formula	symmetry	method	result
ordered In₀.₆₂₅Al₀.₃₇₅BO₃	R3̄, No. 148	r2SCAN	cell volume V (hexagonal axes, 120 atoms) 1136 Å³
GdTiTaO6	Pnc2	r2SCAN	cell volume V (Z = 4) 431.3 Å³
half-Heusler NiCrSb	-	PET-OMat-S (machine-learned potential)	cell volume V (Z = 4) 202.1 Å³
MnFeB2	Amm2	r2SCAN	cell volume V 66.40 Å³; number of atoms in the cell 8
Ga₃PNSb	P3m1, No. 156	PET-OMAD-S (machine-learned potential)	cell volume V (Z = 1) 116.5 Å³; volume per atom 19.41 Å³
GdNbSiN₄	Pnma, No. 62	r2SCAN	cell volume V (Z = 4) 362.6 Å³; volume per atom 12.95 Å³
3R-WS₂	-	r2SCAN+D3(BJ)	cell volume V (hexagonal axes, 9 atoms) 161.6 Å³
Li2CdGeS3Se	Cm	HSE06	cell volume V (16 atoms) 351.9 Å³
LaScO₃	P3m1, No. 156	rSCAN	cell volume V 69.13 Å³; number of atoms in the cell 5
LaRhBC	P4/nmm, No. 129	PET-OMAD-S (machine-learned potential)	cell volume V (8 atoms) 114.5 Å³
YRhPtSi2	I-4m2	r2SCAN	cell volume V (Z = 2) 164.7 Å³
RuNi4	Immm	PBEsol	cell volume V 109.8 Å³; number of formula units Z 2